Simulation summary

monoclinic KCuZrTe3 in P2_1/m | DFT (r2SCAN) | cell volume per atom 30.6 A^3/atom
hexagonal FrYPo2 in P6_3/mmc, Po-site I, with 6.25% iodine | hybrid DFT (HSE06) (remark: doubtful) | net μ_spin per cell 0.500 μ_B | maximum spin magnetic moment on a single atom 0.048 μ_B
melt-quenched amorphous Al-Sc-O (cation ratio Al:Sc = 92:8) | r2SCAN+rVV10 (remark: a learned potential made the glass) | constant-volume specific heat (harmonic approximation, 500 K) 0.993 J/(g K) | constant-volume specific heat (harmonic approximation, 600 K) 1.05 J/(g K)
orthorhombic CrAlSi in Fdd2 | DFT (r2SCAN) | d ln μ/d ln V of the magnetic moment μ 1.03 | B 168 GPa
trigonal SrIrRhSe6 in P312 | MACE-MPA-0 (machine-learned potential) | lowest zone-center optical phonon frequency (negative if imaginary) -33.89 1/cm
triclinic BeCu2SiTeSe3 in P1, ordered P1 structure with 67% unlike-atom pairs | TASK | calculated energy gap 1.64 eV
AlAs, under 6 GPa | DFT-PBEsol (remark: doubtful) | average linear thermal expansion coefficient at 300 K 1.092 ppm/°C; vs measured: AlAs (zincblende, F-43m) at ambient pressure: linear thermal expansion coefficient 5.3 10⁻⁶/K (293 to 1273 K, nominal 20-1000 C mean, from bond distances)
ScFeBC in P4/nmm | DFT (r2SCAN) | spectral reflectance R(λ) at 450 nm 46 % | spectral reflectance R(λ) at 550 nm 46 % | spectral reflectance R(λ) at 633 nm 46 % | spectral reflectance R(λ) at 650 nm 47 %
ludlockite PbFe4As10O22 | r2SCAN+U+rVV10 | antiferromagnetic-to-paramagnetic transition temperature 15 K | mean-field critical temperature 80 K | TCW -78 K | energy span of the magnon dispersion 10 meV | maximum magnon propagation speed 1.8 km s⁻¹
tetragonal HfCu2Ga2 in I4/mmm | DFT (r2SCAN) | plasma energy 5.98 eV | Fermi velocity vF (rms) 7.85 ×10⁵ m/s | ρλ 11.1 ×10⁻¹⁶ Ω m² | smallest principal plasma frequency 5.57 eV | ωp,max 6.71 eV | ρλ along the most favorable axis 8.44 ×10⁻¹⁶ Ω m²
La2NiPt0.75Ti0.25O6 in P2_1/c, randomly substituted solid solution | r2SCAN+U | formation energy per atom -2.66 eV per atom
tetragonal Ni6GaSn in P4/mmm | DFT (r2SCAN) (remark: metallic, and in good metals electrons carry most of the heat) | K/G 2.17 | speed of longitudinal sound waves 5.72 km s⁻¹ | transverse elastic wave velocity vt 3.06 km s⁻¹ | vm 3.41 km s⁻¹ | Debye characteristic temperature 446 K | κL,min 1.3 W/(m K)
tetragonal TaW in P4/nmm | DFT (r2SCAN) (remark: metallic, and in good metals electrons carry most of the heat) | K/G 2.48 | speed of longitudinal sound waves 4.66 km s⁻¹ | transverse elastic wave velocity vt 2.39 km s⁻¹ | vm 2.68 km s⁻¹ | Debye characteristic temperature 311 K | κL,min 0.80 W/(m K)
elpasolite Cs2NaScF6, native F interstitial | hybrid DFT (HSE06) | (+1/0) charge transition level above the VBM 1.08 eV | (+1/0) charge transition level below the CBM 8.36 eV | (0/−1) charge transition level above the VBM 2.77 eV | (0/−1) charge transition level below the CBM 6.67 eV
triclinic Tl2RhNp3O12 in P1 | hybrid DFT (HSE06) | calculated minimum direct band gap 1.41 eV
PbCl2-type SnCl2 | r2SCAN+rVV10 | zz component of the Sn electric-field-gradient tensor in its principal axis system -8.09 ×10²¹ V/m² | tin electric field gradient (EFG) asymmetry parameter 0.67
cubic CdS (110)/BaSnF6 (01-12) | r2SCAN+rVV10 | work per unit area to separate the interface into two free surfaces 0.602 J/m^2 | shortest distance across the interface 2.16 Å | interface dipole -0.314 eV
tetragonal BaAgCuSiTe4 in I-4 | DFT (r2SCAN) | bulk elastic modulus 38 GPa
triclinic ScAsS3Se in P1 | DD-RSH-CAM | calculated energy gap 2.27 eV
orthorhombic LaIr2Si4 in Pnma | DFT (r2SCAN) | average interband ε₂ between 800 and 2500 nm 19
Sn(OH)Br in P21/c | r2SCAN+rVV10 | density ρ 4.60 g/cm^3 | energy above the lowest-energy combination of other phases -7 meV/atom | E_coh 3.63 eV per atom
Lu3YO6 in Ia-3 | hybrid DFT (HSE06) | cell volume per atom 14.2 A^3/atom
monoclinic C20H18 in C2, under biaxial strain of +3.6% in the (001) plane, other dimensions fixed | r2SCAN+D3(BJ) | calculated energy gap 3.21 eV
monoclinic Cu2MgIn2S5 in Cm | DFT (r2SCAN) | VB1–VB2 splitting 0.17 eV